Computed values

| crystal | symmetry | functional | R at λ = 450 nm [%] | R at λ = 550 nm [%] | R at λ = 633 nm [%] | R at λ = 650 nm [%] |
|---|---|---|---|---|---|---|
| In2TiMg | P4/mmm | DFT-r2SCAN | 54 | 55 | 51 | 52 |
| ZrPt2Ge | Cmcm | DFT-r2SCAN | 50 | 54 | 52 | 52 |
| TiZr3C2Sb2 | P3m1 | DFT-r2SCAN | 43 | 51 | 53 | 54 |
| WC-type MoN | P-6m2 | DFT-r2SCAN | 31 | 37 | 63 | 69 |
| PdHf3C | Cmcm | DFT-r2SCAN | 44 | 53 | 56 | 56 |
| In3AgPd2YLa2 | Amm2 | DFT-r2SCAN | 48 | 55 | 54 | 54 |
| La3Ir2Zn3 | Cmcm | DFT-r2SCAN | 52 | 53 | 53 | 53 |
| Sc2RhPd | P4/mmm | DFT-r2SCAN | 28 | 45 | 51 | 52 |
| AlZn5Ca2 | Cmcm | DFT-r2SCAN | 56 | 67 | 69 | 70 |
| Ba2MgPtO6 | Fm-3m | DFT-r2SCAN | 8 | 7 | 16 | 21 |
| InNi4Nb | Cmcm | DFT-r2SCAN | 62 | 62 | 61 | 62 |
| Ru5MgY6 | Immm | DFT-r2SCAN | 39 | 46 | 54 | 55 |
| La2MgIn3 | Fmmm | DFT-r2SCAN | 50 | 53 | 60 | 60 |
| Ac3As2Se | Immm | r2SCAN+rVV10 | 26 | 26 | 23 | 22 |
| Ni8MgLa3 | R3m | DFT-r2SCAN | 53 | 55 | 55 | 56 |
| BiIn2Au2 | Cmc21 | DFT-r2SCAN | 75 | 77 | 77 | 78 |
| Ge2AsTe3 | Immm | r2SCAN+rVV10 | 85 | 84 | 84 | 83 |
| SnTiY | P4/nmm | DFT-r2SCAN | 46 | 50 | 48 | 48 |
| Zn2Eu2As3 | C2/m | DFT-r2SCAN | 39 | 35 | 34 | 34 |
| TbIr2Ge2 | P4/nmm | DFT-r2SCAN | 43 | 50 | 53 | 55 |
| Ga2Au4Ca | I4/mmm | DFT-r2SCAN | 67 | 75 | 76 | 76 |
| Al5Au2Y | Immm | DFT-r2SCAN | 65 | 63 | 61 | 62 |
| Bi2Y4AsS | P2/m | r2SCAN+rVV10 | 38 | 34 | 33 | 33 |
| Fe2CuSr3O9 | P-3m1 | r2SCAN+U | 23 | 19 | 23 | 24 |